First-principles data

PW91 run on Ta2F [C2/m] finished: volume of the conventional unit cell = 97.51 Å³, number of formula units Z = 2
GGA-PBE run on GdAuIn [P-62m] finished: cell volume V (9 atoms) = 214.5 Å³, volume per atom = 23.84 Å³